Q: What does PET-OMat-S (machine-learned potential) give for CoSi (cobalt monosilicide) (F4̄3m)?
A: The unit cell volume is 131.3 Å³ and the number of formula units Z is 4.

Q: What does PET-OMat-S (machine-learned potential) give for GaAuCs₂H₆ (Cm) (remark: doubtful: it relaxed to a cell whose proportions differ from the given one's by over 8%)?
A: The unit cell volume (20 atoms) is 439.5 Å³.

Task: estimate the AM05 result for AlCo₇ (Fm3̄m).
Answer: unit cell volume 335.6 Å³ and number of atoms in the cell 32

Task: estimate the DFT-HSE06 result for Li₃TeF (Pm3̄m).
Answer: unit cell volume (5 atoms) 73.13 Å³

Task: estimate the DFT-PBEsol result for HfSiO₄ (hafnium silicate) (F4̄3m).
Answer: unit cell volume 553.7 Å³ and number of formula units Z 4

Q: What does DFT-r2SCAN give for TaSeS (R3m)?
A: The unit cell volume (hexagonal axes, 9 atoms) is 197.2 Å³.

Q: What does DFT-r2SCAN give for Sr₂Sb₂O₂Se₃ (C2/m)?
A: The unit cell volume (Z = 2) is 431.6 Å³ and the volume per atom is 23.98 Å³.

Q: What does PET-MAD-S 1.6 (machine-learned potential) give for ZnBe₃O₄ (I4̄2m)?
A: The unit cell volume is 126.8 Å³, the number of formula units Z is 2 and the volume per atom is 7.923 Å³.

Task: estimate the SevenNet-l3i5 (machine-learned potential) result for TaBiSr₂O₆ (P4/mmm).
Answer: unit cell volume 156.4 Å³ and number of atoms in the cell 10

Q: What does MACE-MPA-0 (machine-learned potential) give for Ba5YN6 (C2/m)?
A: The unit cell volume is 520.9 Å³ and the number of formula units Z is 2.

Task: estimate the DFT-HSE06 result for FeSrO₂Cl (C2/m) (remark: not the ground state).
Answer: unit cell volume (20 atoms) 363.1 Å³

Q: What does DFT-r2SCAN give for O3-RhNaO₂?
A: The unit cell volume (hexagonal axes, 12 atoms) is 128.8 Å³ and the volume per atom is 10.74 Å³.

Q: What does DFT-PBE give for skutterudite Ru₄LaP₁₂?
A: The unit cell volume (Z = 2) is 533.1 Å³.

Task: estimate the DFT-HSE06 result for half-Heusler CdLiP (F4̄3m).
Answer: unit cell volume 226.1 Å³, number of formula units Z 4 and volume per atom 18.84 Å³

Task: estimate the DFT-PBE result for Hg2O (Pn-3m).
Answer: unit cell volume (6 atoms) 146.9 Å³ and volume per atom 24.48 Å³

Q: What does DFT-r2SCAN give for Al₉NbW₂ (P1̄)?
A: The unit cell volume (Z = 1) is 181.8 Å³.

Q: What does MACE-MPA-0 (machine-learned potential) give for Au₂TiNb₂ (I4/mmm)?
A: The unit cell volume (10 atoms) is 174.8 Å³.

Task: estimate the mBEEF result for Ti5WAu2 (P-4m2).
Answer: unit cell volume 127.9 Å³ and number of atoms in the cell 8

Task: estimate the DFT-r2SCAN result for NbTaBaO₆ (P3).
Answer: unit cell volume (9 atoms) 140.8 Å³ and volume per atom 15.65 Å³

Q: What does PET-OMat-S (machine-learned potential) give for CrCs₄S₄ (I4̄2m)?
A: The unit cell volume (18 atoms) is 688.7 Å³ and the volume per atom is 38.26 Å³.

Q: What does DFT (LDA) give for TaNbMo4 (P-3m1)?
A: The unit cell volume is 94.40 Å³ and the number of formula units Z is 1.

Q: What does r2SCAN+D4 give for Sr₂BaO₃ (C2/c)?
A: The unit cell volume (Z = 4) is 441.9 Å³.

Task: estimate the optPBE-vdW result for In₃Ta₅ (Cmmm).
Answer: unit cell volume (Z = 2) 310.7 Å³

Task: estimate the PET-OMat-S (machine-learned potential) result for AuScGe (F4̄3m).
Answer: unit cell volume (Z = 4) 248.9 Å³

Task: estimate the DFT-PBEsol result for Sb₃Se₃O (P6₃/m).
Answer: unit cell volume (14 atoms) 359.0 Å³ and volume per atom 25.64 Å³

Q: What does SevenNet-l3i5 (machine-learned potential) give for Sn₂In₂Cu (C2/c)?
A: The unit cell volume is 486.4 Å³ and the number of formula units Z is 4.

Task: estimate the PET-OMat-S (machine-learned potential) result for Fe₅CrSi₂ (I4/mmm).
Answer: unit cell volume (Z = 2) 172.1 Å³

Q: What does DFT-PBE give for TaSbO5 (Cmcm)?
A: The unit cell volume is 394.9 Å³, the number of formula units Z is 4 and the volume per atom is 14.10 Å³.

Task: estimate the DFT-PBEsol result for SrAg₄As₂ (R3̄m).
Answer: unit cell volume (hexagonal axes) 422.2 Å³, number of atoms in the cell 21 and volume per atom 20.11 Å³

Task: estimate the DFT-r2SCAN result for Ga₃Ti₅O (P6₃/mcm).
Answer: unit cell volume (18 atoms) 259.6 Å³

Q: What does DFT-r2SCAN give for HgNa₂SiS₃Se (Cm)?
A: The unit cell volume is 374.6 Å³, the number of atoms in the cell is 16 and the volume per atom is 23.41 Å³.

Task: estimate the DFT-r2SCAN result for PdBaLi₆ (Immm).
Answer: unit cell volume (Z = 2) 379.8 Å³ and volume per atom 23.74 Å³